DFT results

According to PBE, BaMnSbF (R3̄m) has a density of 5.30 g/cm³ and a cohesive energy of 4.03 eV/atom.
According to r²SCAN, double perovskite Cs₂NaScF₆ has a density of 4.34 g/cm³ and an energy above competing phases of -48 meV/atom.
According to r2SCAN+rVV10, LuAgTe₂ (P3m1) has a density of 7.31 g/cm³, an energy above competing phases of 39 meV/atom and a cohesive energy of 4.13 eV/atom. In experiments on it, the density is 8.06 g/cm³ (trigonal, CuScS2 type, X-ray).
At the r2SCAN+rVV10 level, hydrophilite (CaCl₂) shows a density of 2.25 g/cm³, an energy above competing phases of 10 meV/atom and a cohesive energy of 4.41 eV/atom. Experiment gives CaCl2 (Pnnm) a density of 2.15 g/cm³ (given as specific gravity) and a cohesive energy of 1217.4 kJ/mol (298 K, enthalpy of atomisation at 298.15 K).
At the r2SCAN+rVV10 level, KBiSe2 (R-3m) shows a density of 5.62 g/cm³, an energy above competing phases of -66 meV/atom and a cohesive energy of 3.15 eV/atom.
According to optB86b-vdW, TeIBr (P2₁/m) has a density of 5.31 g/cm³ and an energy above competing phases of 30 meV/atom.
At the r²SCAN level, BaPbBr₃Cl (P2₁/m) shows a density of 5.51 g/cm³, an energy above competing phases of 27 meV/atom and a cohesive energy of 3.59 eV/atom.
According to r²SCAN, CsPdGaSe₃ (Cmcm) has a density of 4.33 g/cm³, an energy above competing phases of 89 meV/atom and a cohesive energy of 3.35 eV/atom.